Calculated properties

When a C-on-O substitution neighboring a F-on-O substitution in alpha-quartz O₂Si (#154) is calculated with PBE0 (remark: C_O–F_O(-1) has rearranged away from the named sites), the complex binding energy (C_O× + F_O′ -> (C_O–F_O)′, positive = bound) is 5.03 eV. We ran HSE06 on an In-on-Hf substitution neighboring a Si-on-Hf substitution in monoclinic HfO₂ (#14) (remark: some electrons of In_Hf–Si_Hf(-3) may be the host's own; some electrons of Si_Hf(-2) may be the host's own) and found that its complex binding energy (n-type limit, E_F = E_c, positive = bound) is -0.15 eV. When a P-on-Se substitution neighboring a W monovacancy in 2H-Se₂W (#194) is calculated with HSE06 (remark: P_Se–v_W(+1) can rearrange into a lower defect; P_Se–v_W can rearrange into a lower defect), the complex binding energy (P_Se× + V_W× + h⁺ -> (P_Se–V_W)•, positive = bound) is 0.86 eV. We ran PBE0 on a Ca-on-Zr substitution neighboring the F interstitial in baddeleyite (O₂Zr) (remark: Ca_Zr–F_i can rearrange into a lower defect; F_i can rearrange into a lower defect) and found that its complex binding energy (Ca_Zr′′ + Fᵢ′ -> (Ca_Zr–Fᵢ)′′′, positive = bound) is 0.12 eV.